Computed values

With r2SCAN with spin–orbit coupling, we obtain for Ba₂GaRuO₆ in Fm3̄m an O orbital moment for magnetization along the c axis of 0.003 Bohr magnetons and an orbital moment of O for a-axis magnetisation of 0.003 Bohr magnetons.

Calculations on inverse Heusler TiFe₂Co with r2SCAN with spin–orbit coupling yield an orbital moment of Ti for a-axis magnetisation of -0.015 Bohr magnetons and an orbital moment of Co for a-axis magnetisation of 0.056 Bohr magnetons.